Calculated properties

With r2SCAN, we obtain for the (101) surface of Mn₂BaGe₂ (space group I4/mmm) (film thickness 3.8 Å) a near-Fermi-level density of states (DOS, window half-width ≈ 0.2 eV) of 0.425 states/eV per atom, a DOS spin polarization near EF of -14.29 % and a largest local magnetic moment (spin contribution) of 3.877 Bohr magnetons.
Calculations on crystalline Mo3TiN4 on amorphous HfO2 with 2 O/nm² between them with r2SCAN with HSE06 band edges (remark: a learned potential made the glass; doubtful) yield a Schottky barrier to the valence band of 3.615 eV.
Calculations on CrZnF₆ (space group R3̄) with r2SCAN+U yield a Curie temperature of 5.8 K, a mean-field estimate of the ordering temperature of 7.5 K, a Weiss temperature of 7.5 K, an energy width of the spin-wave spectrum of 3.1 meV, a spin wave stiffness parameter Dsw of 7.9 meV Å² and an exchange stiffness parameter of 0.07 pJ/m.
Calculations on Au₂Mg₃Y (space group Pmc2₁) with r2SCAN yield a reflectance at a wavelength of 450 nm of 67 %, a reflectance at a wavelength of 550 nm of 67 %, a reflectance at a wavelength of 633 nm of 67 % and a reflectance at a wavelength of 650 nm of 67 %.